Task: estimate the r2SCAN result for Cu3S2Tl (C2/m).
Answer: net magnetic moment 0.00 μB per formula unit